MACE-MPA-0 (machine-learned potential) run on CoMnSi4 (P4/mmm, No. 123) finished: unit cell volume (6 atoms) = 76.60 Å³
vdW-DF3-opt1 run on NiZr2Si3 (P6_3/mmc, No. 194) finished: cell volume (Z = 2) = 174.9 Å³
PET-OMat-S (machine-learned potential) run on Al3GaN3Sb (Amm2, No. 38) finished: volume of the unit cell = 230.8 Å³, number of formula units Z = 2
r²SCAN+U run on SnNiGe2O7 (P1, No. 1) finished: unit cell volume = 131.8 Å³, number of formula units Z = 1
SG4 run on Au2Ni6La4SiGe7 (I-42m, No. 121) finished: cell volume V = 691.7 Å³, number of formula units Z = 2, volume per atom = 17.29 Å³
PBEsol run on rock-salt TiN (Fm-3m) finished: cell volume = 74.33 Å³, number of atoms in the cell = 8, volume per atom = 9.291 Å³
r²SCAN+rVV10 run on BaNaAs (Pnma, No. 62) finished: unit cell volume (Z = 4) = 355.4 Å³, volume per atom = 29.62 Å³
r²SCAN+D3(BJ)-ATM run on GaAlSb2 (P3m1, No. 156) finished: unit cell volume = 115.2 Å³, number of formula units Z = 1, volume per atom = 28.80 Å³
r2SCAN run on PtIrTa5Nb (Pmm2, No. 25) finished: unit cell volume = 137.1 Å³, number of formula units Z = 1, volume per atom = 17.13 Å³
r2SCAN run on lanthanum disilicide (LaSi2) (P6/mmm, No. 191) finished: cell volume V (Z = 1) = 65.10 Å³
r²SCAN+rVV10 run on Gd(OH)3·H2O (Pmn2_1, No. 31) finished: cell volume V (20 atoms) = 159.2 Å³, volume per atom = 7.960 Å³
r2SCAN run on cesium selenite (Cs2SeO3) (Pnma, No. 62) finished: conventional cell volume = 601.4 Å³, number of formula units Z = 4
MACE-MPA-0+D3(BJ) (machine-learned potential) run on PbCd4Te5 (R3m, No. 160) finished: unit cell volume (hexagonal axes) = 1119 Å³, number of formula units Z = 3
HSE06 run on AlCdAgTe3 (Cm, No. 8) finished: cell volume V (12 atoms) = 388.2 Å³, volume per atom = 32.35 Å³
TM run on RuPt7 (Fm-3m) finished: cell volume (Z = 4) = 475.6 Å³
r²SCAN+rVV10 run on PdBaSi (P2_13, No. 198) finished: conventional cell volume (12 atoms) = 296.9 Å³